Simulation summary

PBEsol gives cotunnite-type calcium dihydride (Pnma) a unit-cell volume of 137.0 Å³ and a number of formula units Z of 4.